Simulation summary

According to r2SCAN + spin-orbit coupling, electrons in Cu2In2SiS6 [Cc] (remark: The undoped crystal's own electrons and holes change the coefficient by 10 μV/K or more up to 10¹⁸ per cm³ at 900 K, and the second set's often at heavier doping and lower temperature too. Those values hang on the gap, and on giving electrons and holes the same relaxation time. r2SCAN usually makes a gap too narrow. HSE06 gives these bands a gap of 1.69 eV) has a maximum power factor divided by relaxation time at 300 K of 1.8 ×10¹⁰ W/(m K² s), a maximum power factor divided by relaxation time at 600 K of 5.0 ×10¹⁰ W/(m K² s) and a maximum power factor divided by relaxation time at 900 K of 8.8 ×10¹⁰ W/(m K² s).

At the HSE06 + spin-orbit coupling level, conduction-band electrons in SrNiO3 [P63mc] shows a maximum power factor divided by relaxation time at 300 K of 26 ×10¹⁰ W/(m K² s), a maximum power factor divided by relaxation time at 600 K of 43 ×10¹⁰ W/(m K² s) and a maximum power factor divided by relaxation time at 900 K of 46 ×10¹⁰ W/(m K² s).

At the r2SCAN + spin-orbit coupling level, conduction-band electrons in CuHg2BS4 [I-4] (remark: The undoped crystal's own electrons and holes change the coefficient by 10 μV/K or more up to 10¹⁸ per cm³ at 600 K and up to 10¹⁹ at 900 K, and the second set's often at heavier doping and lower temperature too. Those values hang on the gap, and on giving electrons and holes the same relaxation time. r2SCAN usually makes a gap too narrow. HSE06 gives these bands a gap of 1.27 eV) shows a maximum S²σ/τ at 300 K for abs(S) ≥ 100 μV/K of 1.3 ×10¹⁰ W/(m K² s) and a maximum S²σ/τ at 600 K for abs(S) ≥ 100 μV/K of 4.4 ×10¹⁰ W/(m K² s).

According to r2SCAN + spin-orbit coupling, valence-band holes in Mg3SeS2 [Cc] has a maximum power factor divided by relaxation time at 300 K of 13 ×10¹⁰ W/(m K² s), a maximum power factor divided by relaxation time at 600 K of 24 ×10¹⁰ W/(m K² s) and a maximum power factor divided by relaxation time at 900 K of 30 ×10¹⁰ W/(m K² s).

At the HSE06 + spin-orbit coupling level, conduction-band electrons in GaAl4P5 [Imm2] shows a maximum power factor divided by relaxation time at 300 K of 8.4 ×10¹⁰ W/(m K² s), a maximum power factor divided by relaxation time at 600 K of 23 ×10¹⁰ W/(m K² s) and a maximum power factor divided by relaxation time at 900 K of 45 ×10¹⁰ W/(m K² s).

At the HSE06 + spin-orbit coupling level, valence-band holes in chalcopyrite MgGeAs2 shows a maximum S²σ/τ at 300 K for abs(S) ≥ 100 μV/K of 6.0 ×10¹⁰ W/(m K² s).

According to r2SCAN + spin-orbit coupling, valence-band holes in KAlSi3O8 [P-1] (remark: The holes are so heavy that they may hop rather than move in bands, which the calculation assumes) has a maximum power factor divided by relaxation time at 300 K of 7.6 ×10¹⁰ W/(m K² s), a maximum power factor divided by relaxation time at 600 K of 7.6 ×10¹⁰ W/(m K² s) and a maximum power factor divided by relaxation time at 900 K of 7.4 ×10¹⁰ W/(m K² s).

At the r2SCAN + spin-orbit coupling level, valence-band holes in beta-HgCrO4 shows a maximum power factor divided by relaxation time at 300 K of 14 ×10¹⁰ W/(m K² s), a maximum power factor divided by relaxation time at 600 K of 33 ×10¹⁰ W/(m K² s) and a maximum power factor divided by relaxation time at 900 K of 44 ×10¹⁰ W/(m K² s).